1. AlCd<sub>2</sub>AgSe<sub>4</sub> (I-42m, No. 121): Slack's formula on r²SCAN's elastic constants κ<sub>lat</sub> at 300 K from Slack's equation 0.968 W/(m·K)